{"formula": "Ba2BiSbO6", "sg": "R-3", "xc": "HSE06", "unit cell volume (hexagonal axes, Z = 3) [Å³]": 468.5, "volume per atom [Å³]": 15.62}
{"formula": "BaMgAg", "sg": "P4/nmm", "xc": "r2SCAN+SOC", "cell volume V (6 atoms) [Å³]": 191.5, "volume per atom [Å³]": 31.91}
{"formula": "Ge2Hf2Zr", "sg": "P4/mbm, No. 127", "xc": "BEEF-vdW", "cell volume (10 atoms) [Å³]": 191.9}
{"formula": "NaOsO3", "sg": "Pnma", "xc": "vdW-DF2", "volume of the unit cell [Å³]": 231.2, "number of atoms in the cell": 20, "volume per atom [Å³]": 11.56}
{"formula": "HfKO3", "sg": "C2/m, No. 12", "xc": "MACE-MPA-0 (machine-learned potential)", "conventional cell volume [Å³]": 293.2, "number of atoms in the cell": 20}
{"formula": "AlO6Sc2Y", "sg": "R3, No. 146", "xc": "MACE-MPA-0 (machine-learned potential)", "unit cell volume (hexagonal axes, 30 atoms) [Å³]": 346.7}
{"formula": "AgZr2", "sg": "Cmcm, No. 63", "xc": "PBE", "unit cell volume [Å³]": 250.9, "number of formula units Z": 4}
{"formula": "Al4NiPd3", "sg": "Im-3m, No. 229", "xc": "PBE", "unit cell volume (Z = 2) [Å³]": 224.3}
{"formula": "L12 AgAu3", "xc": "r²SCAN", "unit cell volume (Z = 1) [Å³]": 69.77, "volume per atom [Å³]": 17.44}
{"formula": "Bi2Cs3Rb3", "sg": "P3m1, No. 156", "xc": "r²SCAN", "unit cell volume [Å³]": 441.5, "number of atoms in the cell": 8}
{"formula": "AlAsBa2O6", "sg": "Fm-3m, No. 225", "xc": "PBEsol", "volume of the unit cell (40 atoms) [Å³]": 467.4}
{"formula": "CuIn8Ir3", "sg": "Pm-3m, No. 221", "xc": "r²SCAN", "volume of the unit cell [Å³]": 254.9, "number of atoms in the cell": 12}
{"formula": "LaMn2Si2", "sg": "I4/mmm, No. 139", "xc": "PET-OMat-S (machine-learned potential)", "volume of the unit cell [Å³]": 170.6, "number of formula units Z": 2, "volume per atom [Å³]": 17.06}
{"formula": "In3AlP2Bi2", "sg": "R3m", "xc": "SevenNet-l3i5 (machine-learned potential)", "unit cell volume (hexagonal axes) [Å³]": 748.2, "number of atoms in the cell": 24}
{"formula": "AgPb3", "sg": "P4/mmm, No. 123", "xc": "r2SCAN+rVV10", "unit-cell volume [Å³]": 106.8, "number of atoms in the cell": 4, "volume per atom [Å³]": 26.71}
{"formula": "GaAl2N3", "sg": "Cmc21", "xc": "PBEsol", "cell volume [Å³]": 258.3, "number of atoms in the cell": 24}